First-principles data

r2SCAN+D4 run on 3R beta-CuSCN (space group R3m) finished: volume of the unit cell (hexagonal axes) = 200.2 Å³, number of formula units Z = 3
PET-MAD-S 1.6 (machine-learned potential) run on cesium rubidium palladium sulfide (CsRbPdS₂) (space group Imm2) finished: volume of the conventional unit cell = 278.6 Å³, number of formula units Z = 2
r2SCAN+U run on CuMoF6 (space group P-1) finished: volume of the unit cell = 103.0 Å³, number of atoms in the cell = 8, volume per atom = 12.88 Å³
DFT-PBEsol run on NaNiO₆I (space group P312) finished: unit-cell volume = 111.4 Å³, number of formula units Z = 1, volume per atom = 12.37 Å³
DFT (r2SCAN) run on intermetallic Pd₂AuZn₆ (space group P-62m) finished: volume of the conventional unit cell (9 atoms) = 132.2 Å³
MACE-MPA-0 (machine-learned potential) run on intermetallic Ca₃Pt₂Au (space group P4/mmm) finished: conventional cell volume = 132.6 Å³, number of formula units Z = 1
DFT-PBEsol run on SnGe₄SSe₄ (space group R3m) (remark: doubtful: it relaxed to a cell whose proportions differ from the given one's by over 8%) finished: unit cell volume (hexagonal axes) = 668.2 Å³, number of formula units Z = 3
DFT (r2SCAN) run on lanthanum scandium nitride (LaSc₃N₄) (space group P4/mmm) finished: unit-cell volume (Z = 1) = 108.0 Å³
hybrid DFT (HSE06) run on Cu₆SiO₈ (space group F-43m) finished: unit cell volume = 875.9 Å³, number of formula units Z = 4, volume per atom = 14.60 Å³
vdW-DF-C09 run on PbGe4S5 (space group I4/mmm) finished: unit-cell volume = 428.1 Å³, number of formula units Z = 2, volume per atom = 21.41 Å³
DFT (r2SCAN) run on Ti2AlB6 (space group P6/mmm) finished: volume of the conventional unit cell = 75.87 Å³, number of formula units Z = 1, volume per atom = 8.430 Å³
DFT (r2SCAN) run on tantalum gallium silicide (Ta₄GaSi) (space group P4/mcc) finished: unit-cell volume = 196.7 Å³, number of formula units Z = 2